First-principles data

1. CuSnF6(0 1 0) surface in P-1, no. 2, terminated by F over 2 F: DFT (r2SCAN) displacement of surface fluorine atoms away from the middle of the slab -0.01 Å
2. Ba3Sn2As4 in P21/c, no. 14: r2SCAN+SOC spin splitting ΔE_VB 0.00 meV, valence-band spin-splitting strength α_v 0.00 eV Å, energy separation of the spin-split conduction bands 0.00 meV, spin-splitting coefficient α for conduction electrons 0.00 eV Å
3. Ba3Ga10GeO20 in C2/m, no. 12: r2SCAN+SOC spin splitting ΔE_VB 0.00 meV, valence-band spin-splitting strength α_v 0.00 eV Å, energy separation of the spin-split conduction bands 0.00 meV, spin-splitting coefficient α for conduction electrons 0.00 eV Å
4. Li2SrHgF8 in P-1, no. 2: hybrid DFT (HSE06) calculated VBM–CBM gap 1.54 eV
5. SrY2Rh9 in R-3m: DFT (r2SCAN) per-atom electron population of the occupied Y(4d) states 2.0, occupied Y 4d band center relative to the Fermi level -2.31 eV, per-atom electron population of the occupied Rh(4d) states 8.3, occupied Rh 4d band center relative to the Fermi level -2.48 eV
6. C3H6KO7P in P212121, no. 19: r2SCAN+rVV10 conduction-band effective mass 26.00 m_e
7. LiNi2P3O10 in P21/m, no. 11, T = 300 K: r2SCAN+U median mean free path of heat-carrying phonons 40 nm, κ-weighted median phonon speed 3.9 km/s, median heat-carrier lifetime 9.0 ps
8. BaCa3S4 in P4/mmm, no. 123: r2SCAN+rVV10 Ca–S nearest-neighbor distance 2.77 Å, Ba–S nearest-neighbor distance 2.96 Å
9. La3BiS6 in R-3, no. 148, wavelength: 405, thickness: 500, diameter: 20, bias: 1.2, gap: HSE06, bands: semilocal, shift: 0.39: a photodiode's simulation (drift-diffusion from r2SCAN and HSE06, with an input set by hand) (remark: with an input set by hand) photodetector bandwidth 5.29 GHz, quantum efficiency η at λ = 405 nm 61 %, bandwidth-efficiency product (BEP) 3.21 GHz, saturation current density J_sat 3050.1 A/cm²
10. Mn2Ti3Sn(PO4)6 in R3, no. 146: r2SCAN+U EFG tensor eigenvalue V_zz for Sn 0.73 ×10²¹ V/m², quadrupole asymmetry parameter for tin 0.00
11. W2N3 (ditungsten trinitride) in Cm, no. 8: DFT (r2SCAN) volume 10.9 Å^3/atom
12. WMo5N3 in P3m1, no. 156: DFT (PBEsol) wavenumber of the lowest-lying optical phonon at the Brillouin zone centre (negative if imaginary) 55.01 cm-1
13. Ni2Pt in Cmcm: DFT (r2SCAN) net magnetic moment μ 0.66 μB per atom
14. BaTi6O11 in Cmc21, no. 36: r2SCAN+U electron mass parallel to the b-axis 1.2 m_e, electron mass parallel to the a-axis 4.3 m_e, electron m* (∥ c) 31 m_e
15. Ti4NbIn5 in P4/mmm, no. 123: DFT (r2SCAN) formation energy from the elements -0.22 eV atom⁻¹
16. SrTi2Sb2O in P4/mmm, no. 123: DFT (r2SCAN) largest atomic magnetic moment 0.47 μB, saturation magnetic polarisation J_s 0.00 T, magnitude of the spin polarization at the Fermi level 0.00 %, energy change from FM to the most stable non-FM ordering -26 meV per magnetic atom
17. Rb4CaCd3Br12 in Im-3m: r2SCAN+rVV10 per-atom electron population of the occupied Rb(4p) states 6.0, rubidium 4p band centre (filled states only, valence band top at zero) -9.52 eV, per-atom electron population of the occupied Cd(4d) states 10, cadmium 4d band centre (filled states only, valence band top at zero) -7.25 eV, per-atom electron population of the occupied Br(4p) states 5.7, bromine 4p band centre (filled states only, valence band top at zero) -1.27 eV
18. Y2CuS4 in P21/c: DFT (r2SCAN) average Y Bader charge 2.02 e, average Cu Bader charge 0.47 e, average S Bader charge -1.13 e
19. YCo4As2 in P42/mnm: DFT (r2SCAN) volume 14.2 Å^3/atom
20. Ba3Au4Zn2Al2 in P-3m1, no. 164: DFT (r2SCAN) real part of the relative permittivity at 633 nm -6.8, imaginary part of the dielectric function at 633 nm 13
21. C19H21NO3 in P1: r2SCAN+rVV10 shifted to the HSE06 gap real part of the refractive index at 589 nm with the electric field 9° off the b axis 1.69, n (λ = 589 nm, E at 15° to a) 1.73, refractive index approximately perpendicular to (001) at a wavelength of 589 nm 1.84
22. In2Ga2SSe3 in Pm, no. 6: r2SCAN+rVV10 calculated VBM–CBM gap 1.07 eV
23. Y2CuO4 in Cmce: DFT (r2SCAN) relative change in cell parameter a (%) for a relative volume change of 1% 0.46, percent change in lattice parameter b per 1% change in volume 0.27, percentage lattice strain Δc/c at 1% volume dilatation 0.27
24. Sc5RhPt4 in P4/mmm, no. 123: DFT (r2SCAN) density of states at the Fermi energy including spin-orbit interaction 0.50 per eV per atom, binding energy per atom relative to free atoms (SOC included) 5.82 eV atom⁻¹